First-principles data

TiZnSn$_6$ [P$\bar{3}$] was studied in DFT-r2SCAN, where its volume of the conventional unit cell (Z = 10) equals 2384 Å³.
Within r2SCAN+U, MoPO₄ [P1̄] is found to have a volume of the conventional unit cell (12 atoms) of 138.2 Å³.
CaAl$_2$Si$_2$ [P$\bar{3}$m1] was studied in DFT-r2SCAN, where its volume of the conventional unit cell (Z = 1) equals 105.3 Å³.
Rb2CuAlAs2 [Ibam] was studied in r2SCAN+rVV10, where its volume of the conventional unit cell equals 597.4 Å³ and its number of formula units Z equals 4.
Within DFT-r2SCAN, Ca$_2$ZrPt$_7$P$_3$ [I$\bar{4}$m2] is found to have a volume of the conventional unit cell of 448.8 Å³ and a number of atoms in the cell of 26.
LiCd$_2$InTeSe$_3$ [Cm] was studied in DFT-PBEsol, where its volume of the conventional unit cell (16 atoms) equals 454.4 Å³.
Within OFR2, NbAl2C2 [R-3m] is found to have a volume of the conventional unit cell (hexagonal axes) of 177.5 Å³ and a number of atoms in the cell of 15.
Within N12, ScAlN$_2$ [P4/mmm] is found to have a volume of the conventional unit cell of 38.98 Å³, a number of formula units Z of 1 and a volume per atom of 9.745 Å³.